{"formula": "ErCo6Al6", "sg": "Immm, orthorhombic", "xc": "PBE", "unit cell volume (26 atoms) [Å³]": 350.7, "volume per atom [Å³]": 13.49}
{"formula": "ZrTaC2", "sg": "C2/m, monoclinic", "xc": "r²SCAN", "unit cell volume (Z = 4) [Å³]": 191.7}
{"formula": "sodium tin trichloride", "sg": "R3c, rhombohedral", "xc": "mBEEF", "unit cell volume (hexagonal axes, Z = 6) [Å³]": 906.6}
{"formula": "Ga2BiTe", "sg": "P4/mmm", "xc": "PBEsol", "conventional cell volume (4 atoms) [Å³]": 100.0, "volume per atom [Å³]": 25.01}
{"formula": "MgZn2HgSTe3", "sg": "Pm, monoclinic", "xc": "TPSSh", "unit cell volume [Å³]": 232.7, "number of formula units Z": 1}
{"formula": "α-quartz germanium dioxide", "sg": "P3221, trigonal", "xc": "r²SCAN", "unit cell volume [Å³]": 122.2, "number of atoms in the cell": 9, "volume per atom [Å³]": 13.58}
{"formula": "Os2O5", "sg": "C2/m, monoclinic", "xc": "HSE03", "unit cell volume [Å³]": 177.9, "number of formula units Z": 2}
{"formula": "Ag2ZnSnS3Te", "sg": "Cm, monoclinic", "xc": "HSE06", "conventional cell volume [Å³]": 402.6, "number of formula units Z": 2}
{"formula": "AgReO3", "sg": "Pn-3, cubic", "xc": "r²SCAN", "cell volume V [Å³]": 786.6, "number of atoms in the cell": 60}
{"formula": "KGeAs", "sg": "R3m, rhombohedral", "xc": "r²SCAN", "volume of the conventional unit cell (hexagonal axes) [Å³]": 245.9, "number of atoms in the cell": 9, "volume per atom [Å³]": 27.33}
{"formula": "Cu2ZnGeTe4", "sg": "I-4, tetragonal", "xc": "optPBE-vdW", "unit cell volume (Z = 2) [Å³]": 457.8}
{"formula": "RuCo2Ni2Al5", "sg": "R3m, rhombohedral", "xc": "PET-OMat-S (machine-learned potential)", "conventional cell volume (hexagonal axes) [Å³]": 366.3, "number of formula units Z": 3}
{"formula": "Cu2GaAlO4", "sg": "P-3m1, trigonal", "xc": "revPBE", "conventional cell volume [Å³]": 89.44, "number of formula units Z": 1, "volume per atom [Å³]": 11.18}
{"formula": "AgHgSCl", "sg": "P2/m", "xc": "r²SCAN+rVV10", "volume of the conventional unit cell (Z = 2) [Å³]": 193.1}
{"formula": "Ni5As", "sg": "C2/m, monoclinic", "xc": "PBEsol", "unit cell volume [Å³]": 261.9, "number of atoms in the cell": 24, "volume per atom [Å³]": 10.91}
{"formula": "TiNb2Pt4Al", "sg": "R-3m, rhombohedral", "xc": "HSE06", "volume of the conventional unit cell (hexagonal axes) [Å³]": 382.5, "number of atoms in the cell": 24}
{"formula": "Mg2BeP2", "sg": "P3m1, trigonal", "xc": "PBEsol", "unit cell volume (5 atoms) [Å³]": 87.30}
{"formula": "Ta4FeCo", "sg": "I422", "xc": "EAM (force field)", "volume of the unit cell [Å³]": 188.7, "number of formula units Z": 2}
{"formula": "Pb7Sn2", "sg": "P-31m", "xc": "PBEsol", "cell volume V [Å³]": 263.4, "number of atoms in the cell": 9}
{"formula": "gold", "sg": "Fm-3m, cubic", "xc": "MACE-MPA-0 (machine-learned potential)", "unit cell volume [Å³]": 72.33, "number of atoms in the cell": 4}
{"formula": "Mn2CdSi", "sg": "P4/mmm, tetragonal", "xc": "HSE06", "remark": "doubtful", "volume of the unit cell [Å³]": 68.10, "number of formula units Z": 1, "volume per atom [Å³]": 17.03}
{"formula": "Mo2CrPdN", "sg": "P4/mmm, tetragonal", "xc": "MACE-MPA-0 (machine-learned potential)", "conventional cell volume [Å³]": 66.09, "number of formula units Z": 1, "volume per atom [Å³]": 13.22}
{"formula": "AlV3O6", "sg": "Cm, monoclinic", "xc": "PBEsol", "cell volume [Å³]": 193.8, "number of atoms in the cell": 20}
{"formula": "Ca2MgSe3", "sg": "P-3m1", "xc": "vdW-DF3-opt2", "cell volume V [Å³]": 143.2, "number of formula units Z": 1}
{"formula": "GeHf2N4", "sg": "Pm", "xc": "PBEsol", "unit cell volume (Z = 2) [Å³]": 210.5, "volume per atom [Å³]": 15.04}
{"formula": "InGaSSe", "sg": "Cm, monoclinic", "xc": "PET-OMAD-S+D3(BJ) (machine-learned potential)", "cell volume [Å³]": 377.6, "number of formula units Z": 4}
{"formula": "Gd3Pd4Bi8", "sg": "Pbam, orthorhombic", "xc": "PBE+U", "unit cell volume [Å³]": 795.9, "number of formula units Z": 2}
{"formula": "W2CSi", "sg": "R-3m, rhombohedral", "xc": "PBEsol", "volume of the conventional unit cell (hexagonal axes) [Å³]": 151.4, "number of formula units Z": 3, "volume per atom [Å³]": 12.61}
{"formula": "KNaO", "sg": "P4/nmm, tetragonal", "xc": "SevenNet-l3i5+D3(BJ) (machine-learned potential)", "volume of the unit cell (6 atoms) [Å³]": 97.40, "volume per atom [Å³]": 16.23}
{"formula": "Ni2NBr", "sg": "P-6m2, hexagonal", "xc": "PBEsol", "unit-cell volume [Å³]": 48.42, "number of atoms in the cell": 4}
{"formula": "Pb8S7Se", "sg": "P2/m", "xc": "r²SCAN", "conventional cell volume [Å³]": 432.2, "number of atoms in the cell": 16}
{"formula": "CuSe", "sg": "Pmmn", "xc": "r²SCAN+D3(BJ)", "unit cell volume (4 atoms) [Å³]": 71.83}